According to r2SCAN+D4, AlPBr4Cl4 (#215) has a cell volume V of 352.2 Å³ and a number of atoms in the cell of 10.

At the MACE-MPA-0 (machine-learned potential) level, Ni3Pd2Ag3 (#5) shows a unit cell volume of 235.7 Å³ and a number of formula units Z of 2.